Computed values

formula	symmetry	theory	remark	result
LiMgIn	I4mm	r2SCAN meta-GGA	-	volume of the unit cell (Z = 2) 123.1 Å³; volume per atom 20.52 Å³
Ge2 La1 Os2	I4/mmm	GGA-PBEsol	-	volume of the unit cell 184.2 Å³; number of formula units Z 2
Ti4ReCo	Cmmm	HISS+SOC	-	volume of the unit cell (12 atoms) 178.3 Å³
Fe	Fd-3m	GGA-PBE	-	volume of the unit cell (24 atoms) 289.8 Å³; volume per atom 12.08 Å³
Ru2 W1 Zn1	P4/mmm	WC	-	volume of the unit cell (Z = 1) 56.27 Å³
Ag1 Co1	Pm-3m	GGA-PBEsol	-	volume of the unit cell (Z = 1) 27.21 Å³; volume per atom 13.61 Å³
Co1 Ru7 W2	P3m1	r2SCAN meta-GGA	doubtful	volume of the unit cell (Z = 1) 137.7 Å³
Ti2VMoSi8	C222	DFT-LDA	-	volume of the unit cell (Z = 2) 313.4 Å³; volume per atom 13.06 Å³
Se3 Si1 Yb4	Cmmm	GGA-PBEsol	-	volume of the unit cell (16 atoms) 376.6 Å³
Ge1 Pt1 Zr4	I422	r2SCAN+SOC	-	volume of the unit cell (Z = 2) 242.0 Å³
Fe2 Pt6 V1	Fmmm	MACE-MPA-0 (machine-learned potential)	-	volume of the unit cell (Z = 4) 524.0 Å³
Ba1 Mg4 Pb2 Si1	P4/mmm	HSE12	-	volume of the unit cell (Z = 1) 215.7 Å³; volume per atom 26.96 Å³
Na2LiGaH6	Fm-3m	GGA-PBEsol	-	volume of the unit cell 389.6 Å³; number of formula units Z 4
Cr1 Mo1 Ta4	Amm2	GGA-PBEsol	-	volume of the unit cell (12 atoms) 194.3 Å³
K3LiNiCl6	R-3m	r2SCAN+U+rVV10	-	volume of the unit cell (hexagonal axes) 851.7 Å³; number of atoms in the cell 33
Bi1 Ga1 In3 P3	Cm	r2SCAN meta-GGA	-	volume of the unit cell 431.5 Å³; number of formula units Z 2; volume per atom 26.97 Å³
MnZrO3	R3c	PBE+U	-	volume of the unit cell (hexagonal axes) 375.9 Å³; number of atoms in the cell 30; volume per atom 12.53 Å³
diamond cubic Si	Fd-3m	r2SCAN meta-GGA	-	volume of the unit cell 161.4 Å³; number of atoms in the cell 8
NeVOF2	P4mm	r2SCAN+rVV10	-	volume of the unit cell 56.30 Å³; number of atoms in the cell 5
Sc3GaN4	P4/mmm	DFT-LDA	-	volume of the unit cell 84.74 Å³; number of formula units Z 1
cubic perovskite KMnF3	Pm-3m	GGA-PBEsol	not the ground state	volume of the unit cell 74.02 Å³; number of formula units Z 1
S1 Ti2 Zr1	Cmcm	GGA-PBEsol	-	volume of the unit cell 253.6 Å³; number of formula units Z 4; volume per atom 15.85 Å³
F6 Hg1 Ir1	R-3	r2SCAN meta-GGA	-	volume of the unit cell (hexagonal axes) 342.9 Å³; number of atoms in the cell 24
LaMnSi2	Cmcm	GGA-PBEsol	-	volume of the unit cell (Z = 4) 287.4 Å³